DFT results

Ti2AuCuSi4 in P-4m2 was studied in PET-MAD-S 1.6 (machine-learned potential), where its volume of the conventional unit cell (8 atoms) equals 115.3 Å³.